First-principles data

Compound & Space group & Functional & Result \\
\hline
Sn$_3$Pt$_2$Se$_{10}$ & P$\bar{3}$m1, no. 164 & rev-vdW-DF2 & volume of the conventional unit cell 357.3 Å³; number of formula units Z 1 \\
BaB$_2$HfO$_6$ & R$\bar{3}$, no. 148 & MACE-MPA-0+D3(BJ) (machine-learned potential) & cell volume V (hexagonal axes) 393.4 Å³; number of atoms in the cell 30 \\
YCu$_3$P & I4mm, no. 107 & HSE06 & volume of the conventional unit cell 155.5 Å³; number of formula units Z 2 \\
ZrSi & Fm$\bar{3}$m, no. 225 & PET-OMAD-S (machine-learned potential) & cell volume V (Z = 4) 152.0 Å³ \\
LaLuO$_3$ & P3m1, no. 156 & r²SCAN & cell volume (5 atoms) 73.02 Å³ \\
Ba$_2$Sr$_2$InGa$_3$Al$_4$ & I4mm, no. 107 & SG4 & unit-cell volume 636.7 Å³; number of formula units Z 2 \\
ScPdPtAl & F-43m & r²SCAN & unit cell volume 254.9 Å³; number of atoms in the cell 16; volume per atom 15.93 Å³ \\
Fe2Si & P-3m1 & r²SCAN & conventional cell volume (6 atoms) 63.36 Å³; volume per atom 10.56 Å³ \\